First-principles data

tetragonal barium titanate (100)/monoclinic Ba2ZnO3(001) junction
functional: r2SCAN+rVV10 with HSE06 band edges
valence-band offset (BaTiO3 minus Ba2ZnO3): -0.52 eV
conduction-band offset (BaTiO3 minus Ba2ZnO3): -1.71 eV